DFT results

Task: estimate the r2SCAN, harmonic result for alpha-cristobalite silicon(IV) oxide (SiO2) (P4$_{1}$2$_{1}$2).
Answer: band-edge frequency ratio f$_{upper}$/f$_{lower}$ of the first phononic bandgap calculated with r2SCAN (1 if no gap exists) 1.02, DFT-r2SCAN zero point energy 105.2 meV per atom and DFT (r2SCAN) vibrational entropy at T = 298 K 43.2 J/(mol K)
As measured, it has a standard entropy of 42.7 J/(mol K) (α-cristobalite, 298.15 K).

Task: estimate the r2SCAN meta-GGA result for Ti3Cu2In3 (P-62m).
Answer: distance to the convex hull 42 meV per atom, E$_{coh}$ 3.82 eV atom⁻¹, density of states at the Fermi level 0.60 per eV per atom, Sommerfeld parameter γ from the bare DOS at E$_{F}$ 11.20 mJ/(mol K²) and mass density 7.41 g/cm^3